cubic WCr2 (Fd-3m) was studied in optPBE-vdW, where its unit cell volume equals 315.9 Å³, its number of atoms in the cell equals 24 and its volume per atom equals 13.16 Å³.
Within MACE-MPA-0 (machine-learned potential), HfTiO4 (C2/m) is found to have a cell volume V (24 atoms) of 315.2 Å³.